Computed values

When a (10-12)-oriented surface of NbWMn4 [#186] is calculated with r2SCAN, the E$_{surf}$ is 2.57 J/m^2.

We ran r2SCAN on La$_5$Ni$_2$Au intermetallic [I4/mcm, no. 140] (remark: metallic, and in good metals electrons carry most of the heat) and found that its bulk/shear modulus ratio is 7.15, its longitudinal speed of sound is 2.75 km s⁻¹, its transverse acoustic velocity is 0.94 km s⁻¹, its average sound velocity is 1.07 km s⁻¹, its Debye temperature θ$_D$ is 107 K and its theoretical minimum κ$_L$ is 0.29 W/(m K).

We ran PET-MAD-S 1.6 (machine-learned potential) on Nb$_6$AlGa intermetallic [Pm$\bar{3}$, no. 200] and found that its ΔH$_f$ is -0.24 eV per atom.

When vanadium iridium germanide (VIrGe) [F$\bar{4}$3m, no. 216] is calculated with LDA, the VRH Poisson's ratio is 0.354, the longitudinal wave speed c$_L$ in a polycrystal is 5.271 km s⁻¹, the S-wave velocity of the polycrystalline material is 2.505 km s⁻¹ and the Debye temperature from elastic wave velocities is 335.1 K.

When Ba3TmRu2O9 [P63/mmc] is calculated with r2SCAN (remark: 4f levels left out; 4f moments left out), the rate of change of the band gap with pressure is 16.1 meV/GPa, the calculated derivative of the band gap with respect to ln V is -2.17 eV, the d ln μ/d ln V of the magnetic moment μ is 0.14 and the incompressibility K is 135 GPa.

We ran r²SCAN+rVV10 on In4SbAs3 [P-43m] and found that its average Bader volume per In atom is 24.5 Å3, its average Bader volume per Sb atom is 39.5 Å3 and its average Bader volume per As atom is 33.5 Å3.

When a complex of a substitutional Ge impurity and a substitutional Ge impurity in diamond cubic Si [Fd$\bar{3}$m, no. 227] is calculated with HSE06, the spin magnetic moment in the 0 charge state is 0 μ_B.

We ran r²SCAN+rVV10 on P63/mmc CrSb(0001) on Pm-3m PdCu3(110) and found that its work of separation is 3.23 J/m^2, its minimum interfacial distance is 2.51 angstrom and its work function difference (CrSb minus PdCu$_3$) is -1.01 eV.